| compound | space group | system | method | remark | highest optical phonon frequency at Γ [cm^-1] |
|---|---|---|---|---|---|
| Rb2PtC6N6 | P-31m | - | PBEsol | without LO-TO splitting | 2257 |
| C34H20F4O2 | P-1 | at 4.5 GPa | HSE06+D3(BJ) | without LO-TO splitting | 3298 |
| hexagonal TiB2 | - | -1.2% (10-10) biaxial strain | HSEsol | without LO-TO splitting | 961 |
| beta-KCeF4 | - | - | r2SCAN+U | without LO-TO splitting | 410 |